{"compound": "Ca1 O1 S1 Zn1", "space_group": "Cmc2₁", "method": "r²SCAN", "position of the strongest infrared absorption band [1/cm]": 235, "IR intensity of the most intense mode [km/mol]": 369, "total IR intensity [km/mol]": 2020, "largest ωLO among the polar modes [1/cm]": 613}
{"compound": "Al3 Co1 Cu2", "space_group": "P3m1", "system": "(112̄0)-oriented surface, 8.2 Å thick film", "method": "r2SCAN+rVV10", "magnetic moment per atom [μB/atom]": 0.22}
{"compound": "Rb2PbHg2Te4", "space_group": "C2/m", "method": "r2SCAN+rVV10 shifted to the HSE06 gap", "static index of refraction (electronic only)": 2.93, "ion-clamped dielectric constant": 8.58, "optical constant n at 589 nm": 3.49, "Δn (long-wavelength limit)": 0.216, "optical anisotropy Δn (589 nm)": 0.514, "lowest photon energy with direct absorption coefficient α_dir ≥ 1 μm⁻¹ [eV]": 1.52}
{"compound": "Cs2Te", "space_group": "Pnma", "method": "r2SCAN+rVV10", "average Bader charge of Cs [e]": 0.72, "average Bader charge of Te [e]": -1.45}